| Crystal | Symmetry | Functional | Result |
|---|---|---|---|
| CaPb₂Tl | P4₂/mmc, no. 131 | r2SCAN | unit cell volume 233.7 Å³; number of formula units Z 2; volume per atom 29.21 Å³ |
| KS₂Y | R3̄m, no. 166 | LDA | unit cell volume (hexagonal axes) 289.9 Å³; number of atoms in the cell 12 |
| Al₃Pt₂Rh | P4/mmm, no. 123 | PBEsol | unit cell volume (Z = 1) 83.62 Å³ |
| ordered TeOI₃.₅Br₀.₅ | P1, no. 1 | BEEF-vdW | unit cell volume (12 atoms) 538.9 Å³ |